[r²SCAN] Hf3Ge2 in P4/mbm: magnetic moment per formula unit = 0.00 μB
[r²SCAN] BeSiAsP in I212121: total magnetic moment = 0.00 μB/formula unit